At the r2SCAN+rVV10 level, the HgCdTe₂(601) surface in Pbam, orthorhombic shows a surface energy of 0.3 J/m².
According to r2SCAN+D3(BJ), the In₂GaAsSb₂(100) surface in I-4m2, tetragonal (11.0 Å film) (remark: doubtful: it includes the strain energy of another functional's geometry) has a surface energy of 0.6 J/m².
At the r2SCAN+rVV10 level, the (20-25) surface of InSn3Sb in R3m shows a surface energy of 0.8 J/m².
According to r2SCAN+rVV10, the MgHg₂S₃(110) surface in Imm2, orthorhombic (terminated by half a plane of Mg, with S beneath) has a surface energy of 0.6 J/m².
According to DFT (r2SCAN), the Ag₂BiZn₂AlTe₂O₁₂(211) surface in I4₁/acd, tetragonal (remark: may be polar) has a surface energy of 1.1 J/m².
At the TM level, the PtBi₂Se(11-20) surface in R-3m, rhombohedral (5.9 Å film) (remark: doubtful: it includes the strain energy of another functional's geometry) shows a surface energy of 0.7 J/m².
According to vdW-DF-C09, the TaMo₁₀(100) surface in C2/m, monoclinic (11.2 Å film) (remark: doubtful: it includes the strain energy of another functional's geometry) has a surface energy of 3.9 J/m².
At the r2SCAN+rVV10 level, the Hg₂CdS₃(22-1) surface in Cc, monoclinic shows a surface energy of 0.5 J/m².
According to EAM (force field), the Ag₃Al(11-20) surface in R-3m, rhombohedral (5.8 Å film) has a surface energy of 1.1 J/m².
According to PET-OMAD-S (machine-learned potential), the Pt₅Cu₄(110) surface in I4/mmm, tetragonal (11.4 Å film) has a surface energy of 1.9 J/m².
According to DFT (r2SCAN), the (123) surface of Y3Pt2Ga9 in Immm (ending in 2 Ga over Ga) has a surface energy of 1.2 J/m².
According to r2SCAN+rVV10, the LaEuMg₄(111) surface in F-43m, cubic has a surface energy of 0.9 J/m².
At the r2SCAN+rVV10 level, the (20-21) surface of wurtzite MgTe in P63mc (remark: perhaps lowered by a distortion) shows a surface energy of 0.6 J/m².
At the DFT (r2SCAN) level, the MnFeB(112) surface in Ima2, orthorhombic shows a surface energy of 2.4 J/m².
At the DFT (r2SCAN) level, the wadeite-type K₂Si₄O₉(10-11) surface (remark: perhaps lowered by a distortion) shows a surface energy of 1.4 J/m².
At the r2SCAN+rVV10 level, the Sc₂Co₃Al(11-23) surface in R-3m, rhombohedral shows a surface energy of 2.2 J/m².
At the r2SCAN+rVV10 level, the Mg₄Si₂O₇(OH)₂·H₂O(110) surface in Cm, monoclinic shows a surface energy of 0.8 J/m².
At the DFT (r2SCAN) level, the CrIrAl₂(110) surface in Fm-3m, cubic (6.4 Å film) shows a surface energy of 1.8 J/m².
According to DFT (r2SCAN), the Mg₂Cd₃TeS₄(100) surface in I-4m2, tetragonal has a surface energy of 0.5 J/m².
According to r2SCAN+rVV10, the (100) surface of Ba4P2O in Cmce has a surface energy of 0.6 J/m².
At the DFT (r2SCAN) level, the La₇MnTa₈O₈N₁₆(110) surface in P1, triclinic shows a surface energy of 1.5 J/m².
At the DFT (r2SCAN) level, the Sc₃As₂Se(010) surface in Immm, orthorhombic shows a surface energy of 0.7 J/m².
According to DFT (r2SCAN), the Cd₅Al₂Te₈(100) surface in I-4m2, tetragonal has a surface energy of 0.3 J/m².
At the DFT (r2SCAN) level, the (001) surface of Ta7WSi16 in P222 shows a surface energy of 2.2 J/m².